{"formula": "hexagonal NaLiB2C2", "sg": "P-6m2", "xc": "r2SCAN", "calculated min. direct gap [eV]": 1.520}
{"formula": "Cs2CdV2O6Cl2", "sg": "Cm", "xc": "r2SCAN", "phonon contribution to the Helmholtz free energy (T = 50 K) [meV/atom]": 53, "phonon contribution to the Helmholtz free energy (T = 100 K) [meV/atom]": 48, "phonon contribution to the Helmholtz free energy (T = 200 K) [meV/atom]": 28, "phonon contribution to the Helmholtz free energy (T = 298 K) [meV/atom]": -1, "phonon contribution to the Helmholtz free energy (T = 600 K) [meV/atom]": -127, "phonon contribution to the Helmholtz free energy (T = 1000 K) [meV/atom]": -350}
{"formula": "tetragonal YRh4Sn6", "sg": "I-42m", "xc": "r2SCAN", "ε_2^inter(3 eV)": 17, "ε_2^inter(5 eV)": 11}
{"formula": "tetragonal cadmium silicon phosphide (CdSiP2)", "sg": "I-42d", "case": "Cd-on-P antisite defect (Cd_{P})", "xc": "HSE06", "remark": "further charges may be stable", "trap level E_t − E_v (0/−) [eV]": 1.52, "trap depth E_c − E_t (0/−) [eV]": 0.49}
{"formula": "Ba2RuN2", "sg": "I4/mmm", "xc": "r2SCAN", "shear modulus G [GPa]": 25.8, "Young's modulus [GPa]": 67.9, "negative ratio of transverse to axial strain": 0.32, "mass per unit volume [g/cm3]": 5.91, "bulk modulus of elasticity [GPa]": 61.1, "universal anisotropy factor A_U": 0.67}
{"formula": "orthorhombic Ca2AlF7", "sg": "Pnma", "case": "p-type conduction", "xc": "HSE06 + SOC", "remark": "The holes are so heavy that they may hop rather than move in bands, which the calculation assumes", "peak τ-scaled power factor σS²/τ at 300 K [×10¹⁰ W/(m K² s)]": 6.1, "peak τ-scaled power factor σS²/τ at 600 K [×10¹⁰ W/(m K² s)]": 6.0, "peak τ-scaled power factor σS²/τ at 900 K [×10¹⁰ W/(m K² s)]": 6.1}
{"formula": "Ba3B6O11(OH)2", "sg": "Pc", "case": "at 300 K", "xc": "r2SCAN", "50% thermal conductivity accumulation frequency at 100 nm grain size [1/cm]": 78, "90% thermal conductivity accumulation frequency at 100 nm grain size [1/cm]": 625}
{"formula": "sanguite (KCuCl3)", "sg": "P21/c", "case": "at 300 K", "xc": "r²SCAN+rVV10", "50% thermal conductivity accumulation frequency at 100 nm grain size [1/cm]": 34, "90% thermal conductivity accumulation frequency at 100 nm grain size [1/cm]": 133}
{"formula": "P4mm BaTiO3(110) on R-3m Ge4As2Te7(0001)", "xc": "r²SCAN+rVV10", "work per unit area to separate the interface into two free surfaces [J/m²]": 0.34, "d_min (film–substrate) [Å]": 2.87, "interface dipole Δ [eV]": -0.15}
{"formula": "cubic Fr2LiTlBr6", "sg": "Fm-3m", "xc": "r²SCAN+rVV10 shifted to the HSE06 gap", "absorption coefficient at 589 nm from direct transitions [per μm]": 4.5, "ideal solar cell efficiency for a 0.5 μm thick absorber with direct absorption only [%]": 20.5}
{"formula": "film of AuBr(001) on AlSb(110)", "xc": "r²SCAN+rVV10 with HSE06 band edges", "E_v(AuBr) - E_v(AlSb) [eV]": -0.963, "E_c(AuBr) - E_c(AlSb) [eV]": -0.0132}
{"formula": "wurtzite beryllium oxide", "xc": "HSE06+BSE", "E_B of the lowest-lying direct exciton [eV]": 0.664, "energy of the first bright exciton [eV]": 8.920, "n_BSE(589 nm)": 1.791, "experiment": "exciton binding energy 0.175 eV (wurtzite), refractive index 1.72 (hexagonal, at 589 nm)"}
{"formula": "orthorhombic ordered TlTe0.5S1.5", "sg": "Pnma", "xc": "r²SCAN+rVV10", "average volume of thallium atoms by Bader partitioning [Å³]": 28.9, "average volume of tellurium atoms by Bader partitioning [Å³]": 23.1, "average volume of sulfur atoms by Bader partitioning [Å³]": 27.4}
{"formula": "hexagonal HfZr2", "sg": "P-62m", "xc": "r2SCAN", "intensity reflection coefficient at 450 nm [%]": 60, "intensity reflection coefficient at 550 nm [%]": 63, "intensity reflection coefficient at 633 nm [%]": 61, "intensity reflection coefficient at 650 nm [%]": 61}
{"formula": "akimotoite (magnesium metasilicate)", "case": "[1-100] axis strained uniaxially by -4.5%", "xc": "HSE06+BSE", "n_BSE(589 nm)": 1.784, "experiment": "unstrained MgSiO3 (phase not stated): refractive index 1.65 (at 589 nm)"}
{"formula": "(001) orthorhombic Ra5Rh14B10 surface", "sg": "Fmmm", "xc": "r2SCAN", "specific surface energy [J/m²]": 0.90}